formula & space group & case & functional & remark & result & experimental value \\
\hline
BaZnF$_4$ & Cmc2$_1$ & - & PBEsol & - & C$_{33}$ 79.1 GPa; C$_{44}$ 18.0 GPa; C$_{66}$ 27.9 GPa & - \\
MgCoRuP2 & I-4m2 & - & r2SCAN & - & per-atom electron population of the occupied Co(3d) states 8.1; centre of gravity of the occupied Co 3d states with respect to the Fermi energy -2.30 eV; per-atom electron population of the occupied Ru(4d) states 7.6; centre of gravity of the occupied Ru 4d states with respect to the Fermi energy -3.69 eV; per-atom electron population of the occupied P(3p) states 3.7; centre of gravity of the occupied P 3p states with respect to the Fermi energy -5.75 eV & - \\
InGa$_5$P$_5$Sb & P3m1 & - & PET-OMat-S (machine-learned potential) & without LO-TO splitting & highest-frequency Γ mode without LO–TO splitting 361 cm-1 & - \\
Bi$_6$HfO$_8$(PO$_4$)$_2$ & C2 & nitrogen-for-oxygen substitution (NO), site 2b at 0 0.76 0.5 & HSE06 & further charges may be stable & ε(1-/3+) − E$_v$ 1.64 eV; E$_c$ − ε(1-/3+) 2.47 eV & - \\
CaLaAl$_2$ & Amm2 & - & r2SCAN & - & magnitude of the La quadrupole coupling constant 6.52 MHz; highest La NQR frequency 1.37 MHz & - \\
TeSe$_5$ & C2 & - & r2SCAN + spin-orbit coupling & The undoped crystal's own electrons and holes change the coefficient by 10 μV/K or more up to 10¹⁸ per cm³ at 900 K, and the second set's often at heavier doping and lower temperature too. Those values hang on the gap, and on giving electrons and holes the same relaxation time. r2SCAN usually makes a gap too narrow. HSE06 gives these bands a gap of 1.30 eV & undoped electrical conductivity over relaxation time along the best-conducting direction at 600 K 0.0036 ×10¹⁸ per Ω m s; undoped electrical conductivity over relaxation time along the best-conducting direction at 900 K 0.11 ×10¹⁸ per Ω m s; undoped σ/τ along the second-best conducting axis at 600 K 0.0017 ×10¹⁸ per Ω m s; undoped σ/τ along the second-best conducting axis at 900 K 0.050 ×10¹⁸ per Ω m s; intrinsic conductivity per relaxation time σ/τ at 600 K along the least conductive axis 0.0016 ×10¹⁸ per Ω m s; intrinsic conductivity per relaxation time σ/τ at 900 K along the least conductive axis 0.047 ×10¹⁸ per Ω m s & - \\
BaSiO$_3$ & P2$_1$/c & - & r2SCAN & - & enthalpy of formation -3.2 eV/atom & BaSiO3 (P212121): formation enthalpy = -1618 kJ/mol (298 K) \\
NiMn$_2$Se$_4$ & C2/m & - & r2SCAN & - & saturation magnetic polarisation J$_s$ 0.53 T; DOS spin polarization at E$_F$ 87 % & - \\
TaVGe & I4/mmm & - & HSE12s & doubtful: it includes the strain energy of another functional's geometry & energy difference ΔE with respect to the P4/nmm phase 14.49 meV/atom & - \\
CsNa$_2$BiCl$_6$ & R3 & - & r2SCAN+rVV10 & - & m* of holes parallel to the (001) plane 8.5 m_0; hole effective mass along the c axis 8.8 m_0 & - \\
AuHg$_2$InS$_4$ & Cm & - & PET-MAD-S 1.6 (machine-learned potential) & - & volume 25 A^3/atom & - \\
β-LiAl & - & - & r2SCAN + spin-orbit coupling & The undoped crystal's own electrons and holes change the coefficient by 10 μV/K or more up to 10²⁰ per cm³ at 300 K, up to 10²¹ at 600 K and up to 10²¹ at 900 K, and the second set's often at heavier doping and lower temperature too. Those values, of which some even have their sign reversed, hang on the overlap, and on giving electrons and holes the same relaxation time. r2SCAN can close a real gap. HSE06 gives these bands no gap & thermoelectric power of the undoped crystal at 300 K with density-of-states scattering 27 uV/K; thermoelectric power of the undoped crystal at 600 K with density-of-states scattering 60 uV/K; thermoelectric power of the undoped crystal at 900 K with density-of-states scattering 65 uV/K & - \\
SrCo$_2$(PO$_4$)$_2$ & P$\bar{1}$ & - & r2SCAN+U and HSE06 & - & highest polar longitudinal optical phonon frequency 1186 cm-1 & - \\
Cs2Pd3USe6 & Fmmm, orthorhombic & - & PBEsol+U & - & static k value 14 & - \\
TaAsO$_4$ & P$\bar{1}$ & - & r2SCAN & - & per-atom electron population of the occupied O(2p) states 4.9; occupied O 2p band center relative to the valence band maximum -3.38 eV & - \\
Co$_2$Ta$_2$O$_7$ & C2/m & - & r2SCAN+U & - & enthalpy of formation -2.4 eV/atom & - \\
BaCr$_2$P$_2$ & I4/mmm & - & r2SCAN & - & CIELAB lightness L* 64; CIELAB b* (+ yellow, − blue) 2; C* 4 & - \\
MnAlSi & I4mm & - & r2SCAN & - & optical permittivity ε$_{opt}$ 19.0; ε$_{ionic}$ 22.0; refraction index 4.36; optical birefringence 0.066; sub-gap reflectivity R 0.393; electronic polarisability 7.29 Å³ per formula unit & - \\
La4Ni2Zn3 & C2/m & - & r2SCAN & - & principal EFG component V$_{zz}$ at the Ni site 5.43 ×10²¹ V/m²; η of the EFG at Ni 0.54; magnitude of the Ni quadrupole coupling constant 21.3 MHz; highest Ni NQR frequency 11.1 MHz & - \\
AuNi$_2$In & I$\bar{4}$m2 & - & r2SCAN & - & volume 14 A^3/atom & - \\
Ag$_3$BiS$_3$ & R3c & - & r2SCAN & - & density of states effective mass for electrons 1.3 m_0; conduction-band effective DOS at 300 K 3.5e+19 per cm³; energy offset of the second conduction band from the first 0.32 eV; effective mass of holes 0.52 m_0; m*$_{DOS}$,h 0.52 m_0; effective density of states in the valence band at 300 K 9.5e+18 per cm³ & - \\
La$_2$OCl$_3$ & C2/m & - & r2SCAN+rVV10 & - & principal EFG component V$_{zz}$ at the O site 1.10 ×10²¹ V/m²; η of the EFG at O 0.99; magnitude of the O quadrupole coupling constant 0.681 MHz; highest O NQR frequency 0.181 MHz & - \\
CaMg$_2$AsP & P3m1 & - & r2SCAN & - & rms displacement of P along c at 298 K 0.085 Å; root mean square atomic displacement (P, ⊥ c, 298 K) 0.083 Å & - \\
MgHgZn$_2$Se$_4$ & I$\bar{4}$2m & - & r2SCAN+rVV10 & - & elongation ratio of the Wulff shape 1; equilibrium morphology flatness 1.002; Wulff area ratio A$_{hkl}$/A$_{total}$ for the dominant form 67 %; area-averaged γ of the equilibrium crystal shape (ECS) 0.50 J/m2; E$_{form}$ (5 nm NP) -0.715 eV/atom; ECS sphericity 0.91 & - \\